Task: estimate the r2SCAN+rVV10 result for Nd2Te3(001) (space group No. 62) (a half-occupied layer of Nd termination above Te, from the bulk band edges) (remark: 4f levels left out).
Answer: conduction band minimum below the vacuum level 4.24 eV

Task: estimate the r2SCAN result for SrCu5 (space group No. 216).
Answer: interband ε2 at 3 eV 8.5 and interband ε2 at 5 eV 5.2

Task: estimate the r2SCAN with hybrid band edges result for a-B2Sr2O5 on top of InAs (remark: a learned potential made the glass; this method failed its lab check).
Answer: conduction-edge offset (insulator relative to the semiconductor) 3.732 eV and valence-edge offset (barrier for holes) 2.763 eV

Q: What does r2SCAN give for K2Tl3InCl6 (space group C2)?
A: The minimum optical phonon frequency ω_min at the Γ point (imaginary modes negative) is -30.58 1/cm, the one-third of the trace of the high-frequency dielectric tensor is 3.532 and the n_avg (long-wavelength limit, mean over directions) is 1.879.

Q: What does PBE0 give for a Ti-on-Al substitution paired with a F-on-O substitution (Ti_Al–F_O) in α-Al2O3 (space group No. 167)?
A: The E_bind (energy released on pairing) for (F_O–Ti_Al)[2+] from F_O[+] + Ti_Al[+] is -0.52 eV, the E_bind (energy released on pairing) for (F_O–Ti_Al)[+] from F_O[+] + Ti_Al[0] is 0.08 eV, the E_bind (energy released on pairing) for (F_O–Ti_Al)[0] from F_O[+] + Ti_Al[−] is 0.84 eV and the E_bind (energy released on pairing) for (F_O–Ti_Al)[2−] from F_O[−] + Ti_Al[−] is 0.83 eV.

Task: estimate the r2SCAN result for ordered CaSn0.5Si0.5O2I (space group No. 2).
Answer: ΔEf -2.46 eV/atom

Task: estimate the r2SCAN+rVV10 with HSE06 band edges result for S on F's site in L-SbOF (space group Pnma) (in the growth that favours it most) (remark: further charges may be stable).
Answer: ΔEf(q = +1) with the Fermi energy at the VBM 0.70 eV, ΔEf(q = 0) with the Fermi energy at the VBM 1.29 eV and ΔEf(q = -1) with the Fermi energy at the VBM 2.56 eV

Q: What does r2SCAN+rVV10 give for NiSb (10-10) (P63/mmc) on top of NdBO3 (100) (Pnma) (remark: this method failed a lab check: work of separation)?
A: The work of separation W_sep is 0.60 J/m^2.

Q: What does PET-OMat-S (machine-learned potential) give for TiCoAl5 (space group No. 123)?
A: The minimum optical phonon frequency ω_min at the Γ point (imaginary modes negative) is 176.4 1/cm.

Task: estimate the r2SCAN result for Sc3P2Te (space group No. 194).
Answer: Fermi-level density of states g(EF) in the presence of SOC 0.27 per eV per atom

Q: What does r2SCAN give for RaPtSi3 (space group No. 107)?
A: The average vacancy-set energy is 1.11 eV.

Q: What does r2SCAN+rVV10 give for PbTiO3 (100) (P4mm) on top of ThO2 (111) (Fm-3m)?
A: The work of separation W_sep is 1.23 J/m^2, the shortest nearest-neighbour distance across the interface is 1.82 Å and the interface dipole potential is 0.39 eV.

Q: What does r2SCAN+rVV10 give for SrGa2Se4 (space group No. 66) (at T = 600 K)?
A: The 50% quantile of the κL-weighted phonon frequency distribution for a 100 nm grain size is 46 1/cm and the 90% quantile of the κL-weighted phonon frequency distribution for a 100 nm grain size is 132 1/cm.

Q: What does r2SCAN+DMFT at 600 K with a fixed double counting, paramagnetic give for Hf6CrMn3Ga2N2 (space group No. 74)?
A: The band gap of the paramagnetic state from DMFT is 0.0 eV, the DMFT local moment μ_loc (instantaneous) is 2.38 μ_B and the DMFT local moment m_loc on long timescales is 1.16 μ_B.

Task: estimate the r2SCAN result for Ca4PdO6 (space group No. 167) (at T = 300 K).
Answer: lattice thermal conductivity along the a axis 3.4 W/(m K), lattice thermal conductivity along [010] 3.4 W/(m K) and phonon thermal conductivity parallel to c 5.4 W/(m K)

Task: estimate the mBEEF result for Hg4Bi7Sb (space group No. 156).
Answer: average DOS within approximately ±0.4 eV of the Fermi level 0.327 states/eV per atom and energy relative to the composition-weighted average of HgSb2 and HgBi2 in their P-3m1 forms 0.710 meV atom⁻¹